First-principles data

Cd2Pb3S2Te3 (R3m) by DFT (r2SCAN) (remark: doubtful: the gap is so narrow that the bands may be inverted) → directionally averaged hole effective mass (harmonic mean) 0.361 m₀
La2GaGe3 (Fmmm) by DFT (r2SCAN) → ω_p 3.77 eV, root mean square (RMS) electron velocity on the Fermi surface 5.50 ×10⁵ m/s, interconnect figure of merit ρλ 20.3 ×10⁻¹⁶ Ω m², minimum plasma energy ħω_p 3.32 eV, largest principal plasma frequency 4.46 eV, electrical resistivity times electron mean free path (ρ·λ) for transport along the best axis 16.0 ×10⁻¹⁶ Ω m²
Rb2UO2Cl4·2H2O (P-1) by DFT (r2SCAN) (remark: without LO-TO splitting) → highest optical phonon frequency at Γ 3744 cm^-1
antifluorite Li2O, point defect Cu_Li by r²SCAN with HSE06 band edges → emission FWHM at 300 K for electron capture in charge state +1 0.73 eV
Cs2HgBr3Cl (Cm) by DFT (LDA) → volume 35.3 A^3/atom
Ra2Mn2OSe2F2 (I4/mmm) by DFT (r2SCAN) → in-plane (ab) electron effective mass 0.63 m₀, electron m* (∥ c) 2.1 m₀
SrMg2As2 (P-3m1) by DFT (r2SCAN) → theoretical density 3.79 g/cm3, energy relative to the most stable decomposition products -125 meV/atom, E_coh per atom 3.35 eV per atom
ScZr2N3 (P-3m1) by r²SCAN+SOC → DOS within ~0.2 eV of E_F 0.258 states/eV per atom
Li2MoO3 (C2/m) by DFT (r2SCAN) → magnetic ordering temperature in the mean-field approximation 1080 K, paramagnetic Curie–Weiss temperature -1260 K, magnon band width 380 meV, maximum magnon velocity 150 km/s, spin-wave velocity along the slowest direction 17 km/s
Ga4TiO8 (C2/m), point defect Ni_Ga, site 4i at 0.24 0 0.64, in the growth that favours it most by r²SCAN with HSE06 band edges (remark: further charges may be stable) → formation energy (E_F = E_g/2) 0.90 eV
BaTaVO6 (P3) by DFT (r2SCAN) → convex hull distance ΔE_hull 78 meV/atom, E_coh per atom 6.53 eV per atom, theoretical density 5.80 g/cm3, ΔH_f (incl. SOC) -3.002 eV per atom
ZrSnSeS3 (Pmn21) by r²SCAN+SOC → valence-band spin splitting 11 meV, linear-in-k valence-band spin-splitting parameter 0.24 eV Å, conduction-band spin splitting 4 meV
Ca8PdAu2 (C2/m) by DFT (r2SCAN) → bare Drude plasma energy 3.00 eV, minimum Drude plasma frequency over polarization directions 2.84 eV, energy of the lowest-lying plasmon 10.03 eV, LSPR quality factor −ε′/ε″ (λ = 633 nm) 0.83, solar-weighted absorptance of an optically thick sample 37 %, daylight transmission at 10 nm thickness 48 %
Y2AuSi3 (Fmmm) by DFT (r2SCAN) → volume 19.8 A^3/atom
Cr2NiPt5 (Pbam) by DFT (r2SCAN) → average Bader charge of Cr 1.16 e, average Bader charge of Ni 0.35 e, average Bader charge of Pt -0.53 e
ordered PtTe1.5Se0.5 (C2/m) by r²SCAN+rVV10 → Im ε_inter at ħω = 0.5 eV 26, Im ε_inter at ħω = 0.75 eV 33, Im ε_inter at ħω = 1 eV 45, Im ε_inter at ħω = 1.25 eV 38, Im ε_inter at ħω = 1.5 eV 29, Im ε_inter at ħω = 2 eV 28